DFT results

With PET-MAD-S 1.6 (machine-learned potential), we obtain for MgHf3C [Pm-3m] a V/N of 18.5 Å3/atom.